{"compound": "MgCu2Ge", "space_group": "Pnma, No. 62", "method": "DFT (r2SCAN)", "intrinsic resistivity at 300 K [μΩ·cm]": 36}
{"compound": "Hf3Zr2Sb2", "space_group": "C2/m, No. 12", "method": "DFT (r2SCAN)", "average Bader volume per Hf atom [Å³]": 20.2, "average Bader volume per Zr atom [Å³]": 18.9, "average Bader volume per Sb atom [Å³]": 30.2}
{"compound": "a-Sn0.8Zn0.2Ox", "method": "DFT (r2SCAN)", "remark": "a learned potential made the glass", "total dielectric constant (electronic + ionic)": 14.4}
{"compound": "Mn2PdAuSb2", "space_group": "P-4m2", "method": "PBEsol+SOC", "N(E) within ~0.2 eV of EF [states/eV per atom]": 0.235, "maximum spin magnetic moment on a single atom [Bohr magnetons]": 4.049, "maximum magnitude of the site-projected orbital moment [Bohr magnetons]": 0.027}
{"compound": "FeRh9Ga2", "space_group": "P4/mmm, No. 123", "method": "DFT (r2SCAN)", "Fe–Rh nearest-neighbor distance [angstrom]": 2.66, "nearest-neighbour spacing d(Rh–Rh) [angstrom]": 2.66, "Rh–Ga nearest-neighbor distance [angstrom]": 2.68}
{"compound": "CaPd3As", "space_group": "Imma", "method": "DFT (r2SCAN)", "Re εr at 633 nm wavelength": -3.9, "imaginary part of the dielectric constant at a wavelength of 633 nm": 18}
{"compound": "Tl3Ca2TaS6", "space_group": "C2/m", "method": "r2SCAN+rVV10", "E_above_hull [meV atom⁻¹]": 29, "atomization energy per atom [eV per atom]": 4.52, "mass density [g cm⁻³]": 6.06, "ΔEf with SOC [eV per atom]": -1.288}
{"compound": "SrGaAlS4", "space_group": "P4/nbm, No. 125", "system": "N incorporated on the S sublattice (N_{S})", "method": "r2SCAN with HSE06 band edges", "remark": "further charges may be stable", "number of unpaired electrons in the +2 charge state": 1, "number of unpaired electrons in the 0 charge state": 1, "number of unpaired electrons in the -1 charge state": 0.00}
{"compound": "Ra2YCo3O7", "space_group": "P2/m, No. 10", "method": "r2SCAN+U", "electric field gradient Vzz at Ra [×10²¹ V/m²]": -24.5, "asymmetry parameter of the electric field gradient at Ra": 0.59, "electric field gradient Vzz at Y [×10²¹ V/m²]": -1.08, "asymmetry parameter of the electric field gradient at Y": 0.22}
{"compound": "Li2Ba2SbAs", "space_group": "P-6m2", "method": "DFT-PBEsol", "calculated band gap Eg [eV]": 0.7}
{"compound": "Ca2Sn3", "space_group": "Immm, No. 71", "method": "MACE-MPA-0 (machine-learned potential)", "lowest q = 0 optical phonon frequency ν_opt (minus sign if imaginary) [cm⁻¹]": 60.18}
{"compound": "tungsten carbide (10-10) grown on dimolybdenum nitride (001)", "method": "r2SCAN+rVV10", "separation work [J/m2]": 4.35, "shortest nearest-neighbor distance across the interface [angstrom]": 2.00, "work function difference (WC minus Mo2N) [eV]": 1.80}
{"compound": "La3In", "space_group": "P6_3/mmc, No. 194", "method": "DFT (r2SCAN)", "modulus of the indium nuclear quadrupole coupling e²Qq/h [MHz]": 27.0, "highest NQR transition frequency for In [MHz]": 4.51}
{"compound": "BiSF", "space_group": "Pnma, No. 62", "method": "r2SCAN+rVV10", "mh* (DOS) [m₀]": 3.4, "hole effective density of states (Nv) at 300 K [cm^-3]": 1.6e+20, "energy spacing of the two uppermost valence bands [eV]": 0.00}
{"compound": "RhPt3Cu2", "space_group": "P4/mmm, No. 123", "method": "DFT (r2SCAN)", "mean-field ordering temperature [K]": 505, "Weiss temperature [K]": 455, "magnon bandwidth W [meV]": 705}
{"compound": "Pb7O4(BO3)Br3", "space_group": "C2/c", "method": "PBE+D3", "calculated direct gap Eg^dir [eV]": 1.84}
{"compound": "Co2Ge", "space_group": "Pnma, No. 62", "method": "DFT (r2SCAN)", "enthalpy of formation [eV per atom]": 0.0}
{"compound": "W4Ni3", "space_group": "P1, No. 1", "system": "Mo incorporated on the W sublattice (Mo_{W}) (site 2 of 4), 1 out of 16", "method": "DFT-PBEsol", "N(E) within ~0.4 eV of EF [states/eV per atom]": 0.909}
{"compound": "MgSn2O5", "space_group": "Cmcm, No. 63", "system": "Li incorporated on the Mg sublattice (Li_{Mg})", "method": "r2SCAN with HSE06 band edges", "remark": "further charges may be stable", "zero-phonon line for electron capture in charge state 0 [eV]": 1.99, "reorganization energy for electron capture by the q = 0 defect [eV]": 1.31, "average phonon energy ⟨ħω⟩ for electron trapping at a defect of charge 0 [meV]": 58, "S (Huang–Rhys, lower bound) for e⁻ capture at q = 0": 22.5, "classical activation energy for non-radiative electron capture by a centre of charge 0 [eV]": 0.09}
{"compound": "Sr2Au3AlSn4", "space_group": "P-4m2, No. 115", "method": "DFT (r2SCAN)", "R(450 nm) [%]": 53, "R(550 nm) [%]": 53, "R(633 nm) [%]": 53, "R(650 nm) [%]": 54}
{"compound": "TiNb2Te4", "space_group": "C2/m, No. 12", "method": "DFT (r2SCAN)", "second-order elastic constant C46 [GPa]": 7.2}
{"compound": "MnAu2Ga", "space_group": "Fm-3m, No. 225", "system": "-1.2% axial strain in the [110] direction", "method": "r2SCAN+rVV10", "N(E) within ~0.2 eV of EF [states/eV per atom]": 0.357, "Fermi velocity averaged over the Fermi surface [10⁵ m/s]": 9.344, "spin polarisation of the electronic states near the Fermi level [%]": -21.90, "maximum spin magnetic moment on a single atom [Bohr magnetons]": 4.202}
{"compound": "LiZr2(AsO4)3", "space_group": "R-3c, No. 167", "system": "(10-14) face, outermost layer O, subsurface ZrO, from the bulk band edges", "method": "hybrid DFT (HSE06)", "E_vac − E_CBM [eV]": 2.2}
{"compound": "Ba2MgBi2", "space_group": "Ibam", "system": "electrons", "method": "r2SCAN+SOC", "remark": "The undoped crystal's own electrons and holes change the coefficient by 10 μV/K or more up to 10¹⁸ per cm³ at 600 K and up to 10¹⁹ at 900 K, and the second set's often at heavier doping and lower temperature too. Those values hang on the gap, and on giving electrons and holes the same relaxation time. r2SCAN usually makes a gap too narrow. HSE06 gives these bands a gap of 0.51 eV", "Seebeck coefficient α for a doping density of 1e+18/cm³ at 300 K [μV K⁻¹]": -425, "Seebeck coefficient α for a doping density of 1e+19/cm³ at 300 K [μV K⁻¹]": -237, "Seebeck coefficient α for a doping density of 1e+20/cm³ at 300 K [μV K⁻¹]": -116, "Seebeck coefficient α for a doping density of 1e+21/cm³ at 300 K [μV K⁻¹]": -45}
{"compound": "amorphous Ti47Zn34Nb19 oxide", "method": "r2SCAN with HSE06's shift", "remark": "a learned potential made the glass", "calculated E_Tauc [eV]": 4.022, "refractive index n at λ = 633 nm": 2.253}
{"compound": "C12H10HgSe2", "space_group": "P2_1/c, No. 14", "method": "r2SCAN+rVV10", "cell volume per atom [A^3/atom]": 11}
{"compound": "sphalerite ZnTe", "method": "DFT (r2SCAN)", "LTC in the direction of easiest heat flow at 300 K from the phonon Boltzmann equation at the r2SCAN level [W/m·K]": 19.07}
{"compound": "TaCrGaC", "space_group": "P-3m1", "system": "(11-20) surface, 6.0 Å film", "method": "DFT-PBEsol", "surface formation energy [J/m2]": 2.7}
{"compound": "Rb4GeSe4", "space_group": "P4_2/nmc, No. 137", "method": "r2SCAN+rVV10", "cell volume per atom [A^3/atom]": 36}
{"compound": "Ge2Te3", "space_group": "P-31m, No. 162", "method": "DFT (r2SCAN)", "magnetic moment per atom [μ_B/atom]": 0.0}
{"compound": "CaInAlF6", "space_group": "P312, No. 149", "method": "vdW-DF-C09", "enthalpy of formation [eV per atom]": -3.4}
{"compound": "RbCuF3", "space_group": "P4/mbm, No. 127", "method": "hybrid DFT (HSE06)", "calculated band gap Eg [eV]": 4.6}